When Cs2TiH4F10 (P21/c) is calculated with r2SCAN shifted to the HSE06 gap, the direct absorption onset at α = 1 μm⁻¹ is 7.27 eV, the calculated absorption onset relative to the band gap is 0.13 eV, the direct absorption onset at α = 10 μm⁻¹ is 7.47 eV, the direct absorption coefficient at 589 nm is 0.00 per μm and the ideal solar cell efficiency for a 0.5 μm thick absorber with direct absorption only is 0.0 %.
When tetragonal FeGe$_4$La$_2$Mn$_3$ (No. 115) is calculated with DFT (r2SCAN), the EFG V$_{zz}$ (La) is 0.74 ×10²¹ V/m², the electric field gradient asymmetry η at the lanthanum nucleus is 0.36, the La NQCC (absolute value) is 3.69 MHz, the frequency of the uppermost La NQR line is 0.780 MHz, the EFG V$_{zz}$ (Fe) is 3.72 ×10²¹ V/m² and the electric field gradient asymmetry η at the iron nucleus is 0.02.
When tetragonal Ca$_2$In$_2$La$_2$N(001) surface (No. 141) is calculated with DFT (r2SCAN), the γ$_{surf}$ is 0.58 J/m^2.
When 2H-gallium(III) phosphide is calculated with strained cells' stresses (r2SCAN+rVV10), the longitudinal modulus C$_L$ as entered in AMSET is 166 GPa.
We ran hybrid DFT (HSE06) on the (11-22) surface of Sc2(HPO3)3 (P63/m) (ending in H (out of H2O2) over O, O (out of PO), HO (out of HPO), Sc2PO, O, P (out of HPO), P (out of PO), HO2 (out of H2O2) and 2 O, from the bulk band edges) and found that its CBM depth below vacuum is 1.38 eV.
We ran hybrid DFT (HSE06) on tetragonal HfZnZr (No. 107) (at the lattice parameters of ZrTiZn) and found that its electronic density of states near the Fermi level (within about 0.2 eV) is 0.584 states/eV per atom and its Fermi-surface average of v$_F$ is 4.639 10⁵ m/s.
When hexagonal CsMo$_3$Se$_3$ (No. 176) is calculated with r2SCAN+rVV10 (remark: may be too low, without LO-TO splitting), the upper limit of the phonon spectrum is 317 cm-1.
We ran DFT (r2SCAN) on tetragonal AgAs$_4$Cu$_3$La$_2$ (No. 115) and found that its enthalpy of formation is -0.72 eV/atom.
When monoclinic Al$_2$InPd$_8$ (No. 12) is calculated with DFT (r2SCAN), the Al NQCC (absolute value) is 3.55 MHz and the frequency of the uppermost Al NQR line is 0.945 MHz.
We ran r2SCAN with HSE06 band edges on a potassium substitutional on barium ($\mathrm{K_{Ba}}$) in tetragonal BaDy$_2$O$_5$Pd (No. 127) (remark: further charges may be stable) and found that its free-to-bound emission linewidth at 300 K (electron capture in charge state 0) is 0.53 eV.
When C20H12N2O2 (P-1) is calculated with r2SCAN+rVV10, the C$_{45}$ is -2.5 GPa, the C$_{46}$ is -1.9 GPa and the C$_{56}$ is -0.6 GPa.
When LaSbO4 (I41/a) is calculated with WC (remark: doubtful: it includes the strain energy of another functional's geometry), the enthalpy of formation is -2.36 eV/atom.
We ran r2SCAN+rVV10, against HSE06's band edges on interstitial N in As4S5 (P21/m) and found that its donor CTL below the CB minimum is 1.75 eV, its acceptor ionization energy ΔE$_A$ from the valence band edge is 1.27 eV and its depth of the defect's deepest level from the nearer band edge is 1.25 eV.
When tetragonal strontium sulphate (No. 141) is calculated with DFT (LDA), the calculated minimum direct energy gap is 5.865 eV.
When monoclinic CdCl$_9$Cu$_7$KO$_8$Se$_2$ (No. 12) is calculated with DFT (r2SCAN), the calculated min. direct gap is 0.82 eV.
We ran DFT (r2SCAN) on ScGaAlN3 (Imm2) (-3% biaxial strain in the (001) plane) and found that its E$_{strain}$ is 31.77 meV/atom and its average of the two in-plane principal stresses (tension taken as positive) is -17.82 GPa.
We ran hybrid DFT (HSE06) on monoclinic Er$_2$HoO$_6$Rb$_3$ (No. 12) (remark: 4f levels left out) and found that its calculated E$_{gap}$ is 5.12 eV.
We ran DFT (r2SCAN) on D03 Fe$_3$Ni(211) surface and found that its E$_{vac}$ − E$_F$ is 4.21 eV.
We ran HLE17 on monoclinic CGe$_2$Mg$_3$N$_6$ (No. 12) and found that its hole conductivity effective mass (directional harmonic mean) is 1.133 m_e.
We ran r2SCAN+rVV10 on CoRhAl2 (Fm-3m) and found that its mean atomic volume is 12.4 Å3/atom.
We ran r2SCAN+U on NiGaF5 (C2221) and found that its net magnetization is 0.00 μ_B/atom.
We ran DFT (r2SCAN) on orthorhombic GePdRuSi(100) surface (No. 31) (9.4 Å thick film) and found that its avg. NN distance r$_{NN}$ is 2.400 Å, its geometric slab thickness excluding atomic radii is 7.946 Å and its closest atom–atom distance is 2.333 Å.
When monoclinic Na$_2$NiO$_6$Pd$_2$ (No. 12) is calculated with r2SCAN+U, the mean atomic volume is 11.6 Å3/atom.
When a-Hf$_{0.67}$Ti$_{0.18}$Al$_{0.15}$O$_{1.925}$ is calculated with r2SCAN+rVV10 (remark: a learned potential made the glass), the ρ is 7.895 g/cm^3, the elastic modulus is 152.989 GPa, the mean cationic coordination number ⟨CN⟩ is 6.145, the mean bond distance is 2.052 Å and the formation energy E$_f$ is -3.587 eV/atom.